Simulation summary

GGA-PBEsol gives TaAu3S4 [P-43m, no. 215] a hole conductivity effective mass (directional harmonic mean) of 0.491 m0, a G_VRH of 21.03 GPa, a Young's modulus (Voigt–Reuss–Hill average) of 54.04 GPa, a C11 of 86.45 GPa, a C12 of 19.52 GPa and a C44 of 15.27 GPa. r²SCAN predicts that Ir4MgSc3 [R-3m, no. 166] has an E_f of -0.96 eV per atom. LDA gives the (001) facet of SnGaMn [I4/mmm, no. 139] (6.1 Å film) a total magnetic moment per atom of 0.62 μ_B/atom. r²SCAN gives SnFe4Sc [F-43m, no. 216] an intensity reflection coefficient at 450 nm of 51 %, an intensity reflection coefficient at 550 nm of 54 %, an intensity reflection coefficient at 633 nm of 61 % and an intensity reflection coefficient at 650 nm of 59 %. GGA-PBEsol gives Co2RuNb [P4/mmm, no. 123] (+4.5% shear strain between [001] and [110]) a wavenumber of the lowest-lying optical phonon at the Brillouin zone centre (negative if imaginary) of 155.6 cm^-1. PBEsol+SOC gives CuNiHfSi2 [I-4m2, no. 119] an EPC constant λ of 0.19, a relative contribution of the three lowest phonon branches to λ of 35 %, a superconducting Tc of 0.00 K, an anisotropic superconducting transition temperature of 0.00 K, a phonon-enhanced Sommerfeld coefficient of 3.7 mJ/(K² mol of formula units) and a N_↑(EF) + N_↓(EF) of 0.27 per eV per atom. r²SCAN gives Ta2LaNaO7 [I-4m2, no. 119] a ρ_calc of 6.54 g/cm3, a signed distance to the hull of all other phases (positive above) of 58 meV per atom and a crystal binding energy relative to isolated atoms of 6.89 eV per atom. r²SCAN gives InAg2PdBa [Imm2, no. 44] a Re εr at 633 nm wavelength of -9.0 and an ε″(633 nm) of 12. r²SCAN+D3(BJ) gives Ag3TeF [R3, no. 146] (remark: doubtful) an average ε∞ of 8.415 and a n∞ (orientational average) of 2.901. r²SCAN+U predicts that NiAg4F7 [P-1, no. 2] has an elastic stiffness C45 of -1.8 GPa, an elastic stiffness C46 of 0.2 GPa and an elastic stiffness C56 of -6.0 GPa. r²SCAN gives the (001) surface of NaLi3Ge2 [Pnma] (ending in Li over Li and, on the other side, ending in Na over Ge) a mean surface energy γ of 0.70 J m⁻² and a half the trace of the mean surface stress tensor (tensile positive) of 0.1 N/m. r²SCAN predicts that Ni6MnAs [P4/mmm, no. 123] has a DOS at the Fermi level of 0.55 per eV per atom. DD-RSH-CAM gives O vacancy in X2-Y2SiO5 [C2/c] (site 8f at 0.09 0.5 0.14) (remark: further charges may be stable) a transition level (2+/0) above Ev of 5.08 eV, a transition level (2+/0) below Ec of 3.17 eV, an acceptor ionization energy (0/−) of 7.48 eV, an acceptor level (0/−) below Ec of 0.77 eV, a double acceptor level (−/2−) above Ev of 7.88 eV and a double acceptor level (−/2−) below Ec of 0.37 eV. r²SCAN gives GaPdEr [Pnma, no. 62] a K0 of 109 GPa. r²SCAN predicts that NiTi2Zr [Cmcm, no. 63] has a theoretical band gap Eg of 0.00 eV. r²SCAN predicts that ordered Y2Mg0.5Zn0.5 [P4/mmm, no. 123] has a total magnetic moment per atom of 0.00 μ_B/atom. r²SCAN+rVV10 predicts that LuLiRb2Br6 [Fm-3m, no. 225] has a rubidium electric field gradient (Vzz) of 0.00 ×10²¹ V/m², a lithium electric field gradient (Vzz) of 0.00 ×10²¹ V/m², a lutetium electric field gradient (Vzz) of 0.00 ×10²¹ V/m², a bromine electric field gradient (Vzz) of 10.6 ×10²¹ V/m², a ηQ(Br) of 0.00 and an abs(CQ) for Br of 79.4 MHz. r²SCAN predicts that Mn3NiNa4S8 [R-3m, no. 166] has a nickel site moment of -1.43 μ_B and a manganese site moment of 3.59 μ_B. r²SCAN predicts that AgS2O7 (silver(II) disulfate) [P-1, no. 2] has a B/G of 3.02, a speed of sound (longitudinal) of 3.80 km/s, a transverse sound velocity of 1.82 km/s, an average speed of sound of 2.05 km/s, a Debye temperature of 246 K and a minimum lattice contribution to the thermal conductivity of 0.67 W/m-K. r²SCAN+rVV10 predicts that the (100) facet of Sn3Se [Pmm2, no. 25] has a surface energy γ of 0.57 J m⁻². phonons alone in r²SCAN, at 300 K predicts that Sc4InN3 [P63/mmc] has a r2SCAN electron mean free path at 300 K, including any spin-orbit correction of 13.8 nm and a resistivity due to electron-phonon scattering at 300 K of 15.65 μΩ-cm. MS0 gives AlGaNiZn [P4mm, no. 99] a density of states within about 0.2 eV of the Fermi energy of 0.288 states/eV per atom and an average band velocity magnitude at EF of 7.761 10⁵ m/s. PET-OMAD-S (machine-learned potential) gives β1-AlCu3 a wavenumber of the lowest-lying optical phonon at the Brillouin zone centre (negative if imaginary) of 153.2 cm^-1. r²SCAN+DMFT at 600 K with a fixed double counting, paramagnetic predicts that VPd5Se [P4/mmm] (double counting: fixed, bands: r2scan, kelvin: 600) has a paramagnetic DMFT band gap of 0.0 eV, a maximum persistent local magnetic moment along one axis in the paramagnetic state (DMFT) of 1.91 μ_B and a largest instantaneous local magnetic moment along one axis from DMFT of 2.47 μ_B. r²SCAN+rVV10 predicts that K2ZrSnSe4 [P2/m] has an elastic stiffness C11 of 89.3 GPa, an elastic stiffness C12 of 21.0 GPa, an elastic stiffness C13 of 23.4 GPa, an elastic stiffness C22 of 80.3 GPa, an elastic stiffness C23 of 23.6 GPa and an elastic stiffness C33 of 62.5 GPa. When unstrained CdAg2GeS4 (orthorhombic, Pmn2_1, Pmn21) is measured, the density is 4.8334 g/cm³ (X-ray density). HSE gives CdAg2GeS4 [I-42m, no. 121] (-2% uniaxial strain along [100]) a c-axis length of 11.87 Å, a ρ_calc of 4.739 g/cm3, an average nearest-neighbour interatomic distance of 2.355 Å, a smallest first-neighbour distance of sulfur of 2.232 Å, a largest S–ligand distance in the first coordination shell of 2.563 Å and a mean lateral strain ε_lat of 0.820 %. r²SCAN gives Ir2NbSi [Cmcm] a niobium electric field gradient (Vzz) of 1.93 ×10²¹ V/m², a ηQ(Nb) of 0.88, an abs(CQ) for Nb of 14.9 MHz, a highest zero-field quadrupole resonance frequency of the Nb nuclei of 2.32 MHz and a silicon electric field gradient (Vzz) of -0.49 ×10²¹ V/m². PBE0 gives La on Ca's site next to O on F's site in CaF2 [Fm-3m] (remark: the host may rearrange around La_Ca–O_F(-2); the host may rearrange around La_Ca(-1)) a pairing energy (positive if bound) for (La(Ca)-O(F))^{2-} from La(Ca)^{-} + O(F)^{-} of 0.07 eV. r²SCAN+SOC predicts that C6H8Cu2Mo3N6O10 [P-1, no. 2] has a r²SCAN bandgap including SOC of 1.56 eV. r²SCAN predicts that Ir4Rh [R-3m, no. 166] has an intensity reflection coefficient at 450 nm of 77 %, an intensity reflection coefficient at 550 nm of 75 %, an intensity reflection coefficient at 633 nm of 76 % and an intensity reflection coefficient at 650 nm of 76 %. r²SCAN shifted to the HSE06 gap gives OsK3Br2F6 [C2/m, no. 12] an index of refraction at 589 nm for light polarized 38° from the c-axis of 1.58, an index of refraction at 42° to the a-axis for a wavelength of 589 nm of 1.62 and an index of refraction for b-polarized light (589 nm) of 1.64. PBEsol+DMFT at 600 K with a fixed double counting, paramagnetic gives Nb3Fe8Al [P3m1] (double counting: fixed, bands: pbesol, kelvin: 600) a paramagnetic DMFT band gap of 0.0 eV, a maximum persistent local magnetic moment along one axis in the paramagnetic state (DMFT) of 2.27 μ_B and a largest instantaneous local magnetic moment along one axis from DMFT of 2.63 μ_B.